First-principles data

crystal & symmetry & theory & result \\
\hline
MgCdCu₄Si₂Se₈ & Pm, #6 & PBEsol & unit cell volume 349.1 Å³; number of formula units Z 1; volume per atom 21.82 Å³ \\
Hf₂ZrLiN & P4/mmm, #123 & r2SCAN & unit cell volume 87.28 Å³; number of atoms in the cell 5 \\
InAlN₂ & R-3m, #166 & SCAN & unit cell volume (hexagonal axes) 124.6 Å³; number of formula units Z 3 \\
Nb₄CoNi₃Si₄ & Pm, #6 & r2SCAN & unit cell volume (Z = 1) 159.9 Å³ \\
KLiMnSe₂ & I-4m2, #119 & r2SCAN & unit cell volume 241.4 Å³; number of atoms in the cell 10 \\
Ca₂CuAuN & P4/mmm, #123 & HSE06 & unit cell volume 93.54 Å³; number of atoms in the cell 5 \\
Ti5CoSb2 & I4/mcm & r2SCAN & unit cell volume (32 atoms) 553.9 Å³ \\
A15 Nb₃Bi & - & PBEsol & unit cell volume (Z = 2) 149.4 Å³ \\